Calculated properties

crystal, space group, system, functional, remark, result
Ca2HfBe2As4, #166, temperature: 300, "Boltzmann equation in PET-MAD, on a structure that the potential relaxed and DFT didn't", -, "average lattice thermal conductivity at room temperature from the Boltzmann transport equation with a machine-learned potential 6.86 W/m·K; κL along the highest-κL direction (BTE, MLIP, 300 K) 8.76 W/m·K; lowest directional lattice thermal conductivity at room temperature from the Boltzmann transport equation with a machine-learning interatomic potential 3.05 W/m·K; MLIP-based Boltzmann-transport lattice thermal conductivity anisotropy (highest/lowest direction) at room temperature 2.87; direction-averaged LTC in the isotopically pure limit at room temperature (MLP-based phonon BTE) 6.92 W/m·K; average phonon linewidth as a percentage of frequency at room temperature from a BTE calculation with a machine learning potential (MLP) 0.95 %"
TiGeO4, #119, temperature: 300, "Boltzmann equation in PET-MAD, on a structure that the potential relaxed and DFT didn't", -, "average lattice thermal conductivity at room temperature from the Boltzmann transport equation with a machine-learned potential 18.71 W/m·K; κL along the highest-κL direction (BTE, MLIP, 300 K) 19.73 W/m·K; lowest directional lattice thermal conductivity at room temperature from the Boltzmann transport equation with a machine-learning interatomic potential 16.66 W/m·K; MLIP-based Boltzmann-transport lattice thermal conductivity anisotropy (highest/lowest direction) at room temperature 1.18; direction-averaged LTC in the isotopically pure limit at room temperature (MLP-based phonon BTE) 18.98 W/m·K; average phonon linewidth as a percentage of frequency at room temperature from a BTE calculation with a machine learning potential (MLP) 1.64 %"
KBaSnNbO6, #216, temperature: 300, "Boltzmann equation in PET-MAD, on a structure that the potential relaxed and DFT didn't", -, "average lattice thermal conductivity at room temperature from the Boltzmann transport equation with a machine-learned potential 10.09 W/m·K; κL along the highest-κL direction (BTE, MLIP, 300 K) 10.09 W/m·K; lowest directional lattice thermal conductivity at room temperature from the Boltzmann transport equation with a machine-learning interatomic potential 10.09 W/m·K; MLIP-based Boltzmann-transport lattice thermal conductivity anisotropy (highest/lowest direction) at room temperature 1.00; direction-averaged LTC in the isotopically pure limit at room temperature (MLP-based phonon BTE) 10.23 W/m·K; average phonon linewidth as a percentage of frequency at room temperature from a BTE calculation with a machine learning potential (MLP) 1.40 %"
MgSiN2, Pna21, temperature: 300, "Boltzmann equation in PET-MAD, on a structure that the potential relaxed and DFT didn't", -, "average lattice thermal conductivity at room temperature from the Boltzmann transport equation with a machine-learned potential 48.56 W/m·K; κL along the highest-κL direction (BTE, MLIP, 300 K) 49.91 W/m·K; lowest directional lattice thermal conductivity at room temperature from the Boltzmann transport equation with a machine-learning interatomic potential 46.32 W/m·K; MLIP-based Boltzmann-transport lattice thermal conductivity anisotropy (highest/lowest direction) at room temperature 1.08; direction-averaged LTC in the isotopically pure limit at room temperature (MLP-based phonon BTE) 50.62 W/m·K; average phonon linewidth as a percentage of frequency at room temperature from a BTE calculation with a machine learning potential (MLP) 0.47 %"
MgTiAs2O6, #156, temperature: 300, "Boltzmann equation in PET-MAD, on a structure that the potential relaxed and DFT didn't", -, "average lattice thermal conductivity at room temperature from the Boltzmann transport equation with a machine-learned potential 4.66 W/m·K; κL along the highest-κL direction (BTE, MLIP, 300 K) 4.80 W/m·K; lowest directional lattice thermal conductivity at room temperature from the Boltzmann transport equation with a machine-learning interatomic potential 4.37 W/m·K; MLIP-based Boltzmann-transport lattice thermal conductivity anisotropy (highest/lowest direction) at room temperature 1.10; direction-averaged LTC in the isotopically pure limit at room temperature (MLP-based phonon BTE) 4.68 W/m·K; average phonon linewidth as a percentage of frequency at room temperature from a BTE calculation with a machine learning potential (MLP) 4.30 %"
Ni3V2O8, Cmce, temperature: 300, "Boltzmann equation in PET-OMat, on a structure that the potential relaxed and DFT didn't", without scattering by spins, "average lattice thermal conductivity at room temperature from the Boltzmann transport equation with a machine-learned potential 9.18 W/m·K; κL along the highest-κL direction (BTE, MLIP, 300 K) 10.29 W/m·K; lowest directional lattice thermal conductivity at room temperature from the Boltzmann transport equation with a machine-learning interatomic potential 8.25 W/m·K; MLIP-based Boltzmann-transport lattice thermal conductivity anisotropy (highest/lowest direction) at room temperature 1.25; direction-averaged LTC in the isotopically pure limit at room temperature (MLP-based phonon BTE) 9.25 W/m·K; a-axis lattice thermal conductivity at room temperature (BTE, machine-learned potential) 10.29 W/m·K"
Ba2YGaO5, P21/c, temperature: 300, "Boltzmann equation in PET-MAD, on a structure that the potential relaxed and DFT didn't", -, "average lattice thermal conductivity at room temperature from the Boltzmann transport equation with a machine-learned potential 1.82 W/m·K; direction-averaged LTC in the isotopically pure limit at room temperature (MLP-based phonon BTE) 1.82 W/m·K; average phonon linewidth as a percentage of frequency at room temperature from a BTE calculation with a machine learning potential (MLP) 3.50 %; coherence (tunnelling) conductivity normalised to total κL at room temperature (BTE, MLIP force constants) 25.56 %; relative contribution of four-phonon processes to the scattering of heat-carrying modes at room temperature, from the Boltzmann transport equation with a machine-learned potential 8.5 %; MLIP-BTE mean free path Λ50 at 50% thermal conductivity accumulation at room temperature 23.2 nm"